* thorium cobalt carbide Th₂CoC (#63): r²SCAN reflectance (450 nm) 55 %, reflectance (550 nm) 56 %, reflectance (633 nm) 58 %, reflectance (650 nm) 58 %
* FeLaMgO₆Sn (#7): r2SCAN+U quadrupole coupling size (La) 75.8 MHz, highest NQR line (La) 16.1 MHz, field gradient Vzz (Fe) 2.25 ×10²¹ V/m², field gradient's asymmetry (Fe) 0.21, field gradient Vzz (Sn) 2.75 ×10²¹ V/m², field gradient's asymmetry (Sn) 0.43
* L12 Pd₃Ti (#221): optPBE-vdW lowest optical phonon at the zone centre (negative if imaginary) 129.9 cm⁻¹
* Sc₃CoSn intermetallic (#194): r²SCAN interband ε2 (0.5 eV) 46, interband ε2 (0.75 eV) 31, interband ε2 (1 eV) 27, interband ε2 (1.25 eV) 20, interband ε2 (1.5 eV) 21, interband ε2 (2 eV) 22
* TaNbCo₂Sn₂ intermetallic (#6): r2SCAN shifted to the HSE06 gap refractive index at long wavelengths 4.41, electronic permittivity 19.5, refractive index at 589 nm 6.39, birefringence at long wavelengths 0.001, birefringence at 589 nm 0.031, onset of direct absorption at 1 per μm 1.91 eV
* PPdS₂Y₄ (#10): r²SCAN absorption of a small sphere in water (400 to 700 nm) 18 μm²/μm³, absorption of a small sphere in water (700 to 1350 nm) 13 μm²/μm³
* BrIn₂S₄Sc (#12): HSE lowest optical phonon at the zone centre (negative if imaginary) -117.3 cm⁻¹
* Fe₂Mn intermetallic (#12), -1.5% uniaxial strain parallel to [010]: HSE03 net magnetic moment 0.00 μB/atom
* C₆H₈N₂O₂ (#14): HSE calculated band gap 3.08 eV
* Zn2SiS4 (I-42m): r²SCAN strongest infrared line 527 cm-1, strongest infrared line's intensity 859 km/mol, total infrared intensity 2485 km/mol, highest polar longitudinal frequency 557 cm-1
* HfTi₄Bi intermetallic (#12): r²SCAN (remark: metallic, and in good metals electrons carry most of the heat) bulk over shear modulus 1.83, longitudinal sound speed 4.63 km/s, transverse sound speed 2.60 km/s, mean sound speed 2.89 km/s, Debye temperature 321 K, minimum lattice thermal conductivity 0.76 W/(m K)
* BaSSeSn (#186): r2SCAN+rVV10 volume 33.1 Å³/atom
* TiCoIrAl (F-43m): r²SCAN net magnetic moment 0.00 μB/atom
* nickel platinum oxide NiPtO₄ (#164), (4+4) SL: r2SCAN+rVV10 formation energy -0.66 eV/atom
* potassium iron iridium phosphide KFeIrP₂ (#119): r²SCAN volume 19.7 Å³/atom
* strontium calcium tungsten oxide Sr₂CaWO₆ (#14), Sr monovacancy: r2SCAN with HSE06 band edges transition level above valence band (+2/+1) 0.85 eV, transition level below conduction band (+2/+1) 3.77 eV, transition level above valence band (-1/-2) 1.59 eV, transition level below conduction band (-1/-2) 3.04 eV